Computed values

Within r2SCAN, CuIn3P2S2 in P-4m2 is found to have a crystal density of 4.73 g/cm^3, an energy relative to the most stable decomposition products of 15 meV/atom and a cohesive energy (E_coh) of 3.47 eV atom⁻¹. Within r²SCAN+U, CuKO4Rh2 in P-3m1 is found to have a crystal density of 6.34 g/cm^3 and an energy relative to the most stable decomposition products of 15 meV/atom. CoRh3 in Pm-3m was studied in r2SCAN, where its crystal density equals 11.5 g/cm^3. Ni10SiGe in P-1 was studied in PBEsol, where its crystal density equals 9.021 g/cm^3, its mean nearest-neighbour (NN) spacing equals 2.427 angstrom, its lattice parameter a equals 4.220 angstrom, its cell parameter along the b axis equals 5.541 angstrom, its c equals 6.040 angstrom and its average distance from Si to its 12 nearest neighbors equals 2.450 angstrom. Cs4LaNp3O12 in I4/mmm was studied in r²SCAN+U, where its crystal density equals 7.51 g/cm^3. glassy S-Sb-As (33 at.% Sb and 29 at.% As, balance S) was studied in r²SCAN+rVV10 (remark: a learned potential made the glass), where its mass per unit volume equals 4.445 g/cm^3, its elastic modulus equals 21.932 GPa, its mean coordination number ⟨r⟩ equals 2.673, its mean bond length ⟨d⟩ equals 2.531 angstrom and its formation energy equals -0.060 eV atom⁻¹. AlCu8Ti4Zn3 in Pm-3m was studied in r2SCAN, where its crystal density equals 7.30 g/cm^3, its energy relative to the most stable decomposition products equals -8 meV/atom, its cohesive energy (E_coh) equals 3.85 eV atom⁻¹ and its DOS(EF) equals 0.28 per eV per atom. Ga6Mn2P in P4/mmm was studied in r2SCAN, where its crystal density equals 4.87 g/cm^3, its energy relative to the most stable decomposition products equals 402 meV/atom, its cohesive energy (E_coh) equals 2.83 eV atom⁻¹ and its DOS(EF) equals 0.30 per eV per atom. glassy Si-Mg-O (cation ratio Si:Mg = 89:11) was studied in r²SCAN+rVV10 (remark: a learned potential made the glass), where its volumetric mass density equals 2.31 g/cm^3. Li4Mn2TiSnO8 in P2221 was studied in r²SCAN+U, where its crystal density equals 4.48 g/cm^3 and its energy relative to the most stable decomposition products equals 44 meV/atom. Ge2As2Te5 in Cm was studied in r²SCAN+rVV10, where its crystal density equals 6.23 g/cm^3, its energy relative to the most stable decomposition products equals 22 meV/atom and its cohesive energy (E_coh) equals 2.97 eV atom⁻¹. Experiment gives Ge2As2Te5 (trigonal, P-3m1) a density of 6.3 g/cm³ (X-ray density). Heusler MnRh2Sn was studied in r2SCAN, where its crystal density equals 10.31 g/cm^3, its cohesive energy (E_coh) equals 4.94 eV atom⁻¹ and its DOS(EF) equals 0.29 per eV per atom. BeLiP in P4/nmm was studied in r2SCAN, where its crystal density equals 1.99 g/cm^3, its energy relative to the most stable decomposition products equals -127 meV/atom and its cohesive energy (E_coh) equals 3.59 eV atom⁻¹. In experiments on it, the density is 1.98 g/cm³ (anti-PbFCl type). Within r²SCAN+rVV10, glassy Si32.3Al8.6O22.5N36.7 (remark: a learned potential made the glass) is found to have a mass per unit volume of 2.887 g/cm^3, an elastic modulus of 184.380 GPa, an average cation coordination number of 4.061, a mean bond length ⟨d⟩ of 1.739 angstrom and a formation energy of -1.748 eV atom⁻¹. Ba4H6LaO9Ti5 in R3m was studied in r2SCAN, where its crystal density equals 5.42 g/cm^3, its energy relative to the most stable decomposition products equals 50 meV/atom, its cohesive energy (E_coh) equals 5.27 eV atom⁻¹ and its DOS(EF) equals 0.15 per eV per atom. Within r2SCAN, Sr2LaY3Bi2Se12 in Pc is found to have a crystal density of 5.62 g/cm^3 and a cohesive energy (E_coh) of 4.44 eV atom⁻¹.